Simulation summary

compound; symmetry; theory; result
rhombohedral Zn₂SiO₄; R3̄; DFT-r2SCAN; conventional cell volume (hexagonal axes, 126 atoms) 1564 Å³
tetragonal Au₂Pt₃Ca₅; P4/mmm; DFT-r2SCAN; conventional cell volume (10 atoms) 219.0 Å³
rhombohedral Sb₈Te₉; R3̄m; r²SCAN+rVV10; "conventional cell volume (hexagonal axes) 1660 Å³; number of formula units Z 3"
orthorhombic SiBPO₆; Fdd2; r²SCAN0; conventional cell volume (72 atoms) 839.5 Å³